DFT results

* Mg15Sb (P-6m2): r2SCAN mean Bader basin volume (Mg) 16.1 Å³, mean Bader basin volume (Sb) 50.9 Å³
* PuGe3 (Pm-3m): r2SCAN mean Bader basin volume (Pu) 19.3 Å³, mean Bader basin volume (Ge) 19.3 Å³
* YZr2In (P4/mmm): r2SCAN mean Bader basin volume (Y) 17.7 Å³, mean Bader basin volume (Zr) 23.4 Å³, mean Bader basin volume (In) 32.3 Å³
* Y4SiSe3 (Cmmm): r2SCAN mean Bader basin volume (Y) 16.1 Å³, mean Bader basin volume (Si) 33.7 Å³, mean Bader basin volume (Se) 32.4 Å³
* Ba2Mg12Al7 (P-3): r2SCAN mean Bader basin volume (Ba) 29.7 Å³, mean Bader basin volume (Mg) 9.4 Å³, mean Bader basin volume (Al) 49.7 Å³
* RbAsClF3 (P-1): r2SCAN mean Bader basin volume (Rb) 26.7 Å³, mean Bader basin volume (As) 15.3 Å³, mean Bader basin volume (Cl) 34.2 Å³, mean Bader basin volume (F) 15.7 Å³
* Cr3Ti4P6O24 (P-1): r2SCAN+U mean Bader basin volume (Cr) 11.6 Å³, mean Bader basin volume (Ti) 8.4 Å³, mean Bader basin volume (P) 2.8 Å³, mean Bader basin volume (O) 14.2 Å³
* SnPt2Y (P21/m): r2SCAN mean Bader basin volume (Y) 14.7 Å³, mean Bader basin volume (Pt) 23.9 Å³, mean Bader basin volume (Sn) 18.5 Å³